formula  symmetry  theory  result
In3AlP2N2  Imm2  PBE  cell volume 628.6 Å³; number of atoms in the cell 32
CdNa2OTe  P4/mmm  vdW-DF2  unit cell volume (Z = 1) 106.5 Å³